formula; symmetry; method; remark; result
YSc3Al4; Pmma; r²SCAN; -; "elastic stiffness constant C44 69.1 GPa; elastic stiffness constant C55 31.8 GPa; elastic stiffness constant C66 80.3 GPa"
Hf5MnCo4; P4/mmm; r²SCAN; -; "elastic stiffness constant C11 288 GPa; elastic stiffness constant C12 89.8 GPa; elastic stiffness constant C13 93.9 GPa; elastic stiffness constant C33 269 GPa; elastic stiffness constant C44 72.8 GPa; elastic stiffness constant C66 75.6 GPa"
C6H6CdINO3; P-1; r2SCAN+rVV10; -; "elastic stiffness constant C45 0.2 GPa; elastic stiffness constant C46 0.4 GPa; elastic stiffness constant C56 1.9 GPa"
ScAu2Al2; I4/mmm; r²SCAN; elastically unstable; "elastic stiffness constant C11 73.1 GPa; elastic stiffness constant C12 144 GPa; elastic stiffness constant C13 111 GPa; elastic stiffness constant C33 182 GPa; elastic stiffness constant C44 33.5 GPa; elastic stiffness constant C66 55.9 GPa"
LaMgZnIn; F-43m; r²SCAN; -; "elastic stiffness constant C11 80.9 GPa; elastic stiffness constant C12 38.1 GPa; elastic stiffness constant C44 16.1 GPa"
Sr3Au2Sn4; C2/m; r²SCAN; -; "elastic stiffness constant C44 21.5 GPa; elastic stiffness constant C55 21.5 GPa; elastic stiffness constant C66 35.5 GPa; elastic stiffness constant C15 -2.9 GPa; elastic stiffness constant C25 -7.9 GPa; elastic stiffness constant C35 -12.8 GPa"
CuGa6; Cmcm; r²SCAN; elastically unstable; "elastic stiffness constant C44 14.4 GPa; elastic stiffness constant C55 14.5 GPa; elastic stiffness constant C66 -3.6 GPa"
SrSbO2F; P2_1/m; r²SCAN; -; elastic stiffness constant C46 -3.3 GPa